r2SCAN+rVV10 gives trigonal ZnC (zinc carbide) (space group #164) an average Bader volume per Zn atom of 16.4 Å³ and an average Bader volume per C atom of 9.0 Å³. DFT-r2SCAN gives tetragonal intermetallic La2NiPd3Al4 (space group #115) an average Bader volume per La atom of 21.9 Å³, an average Bader volume per Ni atom of 20.8 Å³, an average Bader volume per Pd atom of 29.1 Å³ and an average Bader volume per Al atom of 10.2 Å³. DFT-r2SCAN gives Li2CeCoH8 (space group P-3m1) an average Bader volume per Li atom of 3.2 Å³, an average Bader volume per Ce atom of 19.9 Å³, an average Bader volume per Co atom of 10.9 Å³ and an average Bader volume per H atom of 7.9 Å³. DFT-r2SCAN gives LiCm2RuO6 (space group P21/c) an average Bader volume per Li atom of 2.9 Å³, an average QTAIM atomic volume of Cm of 16.1 Å³, an average Bader volume per Ru atom of 9.6 Å³ and an average Bader volume per O atom of 12.2 Å³. DFT-r2SCAN predicts that monoclinic intermetallic La3NiPd (space group #11) has an average Bader volume per La atom of 27.6 Å³, an average Bader volume per Ni atom of 21.2 Å³ and an average Bader volume per Pd atom of 31.7 Å³. DFT-r2SCAN gives rhombohedral intermetallic LaPdAgIn (space group #160) an average Bader volume per La atom of 23.0 Å³, an average Bader volume per Pd atom of 23.7 Å³, an average Bader volume per Ag atom of 24.0 Å³ and an average Bader volume per In atom of 23.4 Å³. DFT-r2SCAN gives ScMgRhPd (space group F-43m) an average Bader volume per Sc atom of 10.1 Å³, an average Bader volume per Mg atom of 5.5 Å³, an average Bader volume per Rh atom of 25.1 Å³ and an average Bader volume per Pd atom of 23.8 Å³. DFT-r2SCAN gives hexagonal intermetallic ScAgIn (space group #187) an average Bader volume per Sc atom of 13.1 Å³, an average Bader volume per Ag atom of 23.9 Å³ and an average Bader volume per In atom of 25.5 Å³. r2SCAN+rVV10 gives monoclinic C6H7N3O (space group #15) an average Bader volume per C atom of 9.1 Å³, an average Bader volume per H atom of 4.6 Å³, an average Bader volume per O atom of 16.8 Å³ and an average Bader volume per N atom of 14.5 Å³. r2SCAN+rVV10 predicts that orthorhombic Tl2PbBr4 (thallium lead bromide) (space group #55) has an average Bader volume per Tl atom of 32.2 Å³, an average Bader volume per Pb atom of 25.5 Å³ and an average Bader volume per Br atom of 37.8 Å³. DFT-r2SCAN gives tetragonal intermetallic RhIrPt (space group #129) an average Bader volume per Rh atom of 13.2 Å³, an average Bader volume per Ir atom of 14.4 Å³ and an average Bader volume per Pt atom of 15.5 Å³. DFT-r2SCAN predicts that monoclinic La3Cd2As6 (lanthanum cadmium arsenide) (space group #12) has an average Bader volume per La atom of 21.9 Å³, an average Bader volume per Cd atom of 21.3 Å³ and an average Bader volume per As atom of 27.5 Å³. DFT-r2SCAN gives orthorhombic intermetallic SrPd5Bi2 (space group #71) an average Bader volume per Sr atom of 19.6 Å³, an average Bader volume per Pd atom of 20.5 Å³ and an average Bader volume per Bi atom of 24.5 Å³. r2SCAN+rVV10 gives cubic Na6SrBr8 (sodium strontium bromide) (space group #225) an average Bader volume per Na atom of 9.6 Å³, an average Bader volume per Sr atom of 18.5 Å³ and an average Bader volume per Br atom of 42.7 Å³. DFT-r2SCAN predicts that Ca4ScPd5 (space group P4/mmm) has an average Bader volume per Ca atom of 13.5 Å³, an average Bader volume per Sc atom of 11.1 Å³ and an average Bader volume per Pd atom of 28.5 Å³. DFT-r2SCAN gives SrPt2Ge (space group Pnma) an average Bader volume per Sr atom of 17.0 Å³, an average Bader volume per Pt atom of 23.6 Å³ and an average Bader volume per Ge atom of 15.4 Å³.